Crystal & Space group & Theory & Reflection dip wavelength λ$_{dip}$ [nm] & Reflectance at the dip [%] \\
\hline
PtFe$_{3}$ & R$\bar{3}$m, #166 & r2SCAN & 400 & 49 \\